Calculated properties

L21 TiPd2In was studied in PET-OMAD-S (machine-learned potential), where its cell volume equals 257.7 Å³ and its number of atoms in the cell equals 16. tetragonal lithium zinc oxide Li2ZnO2 (P42/nmc) was studied in r2SCAN+rVV10, where its conventional cell volume equals 94.90 Å³ and its number of atoms in the cell equals 10.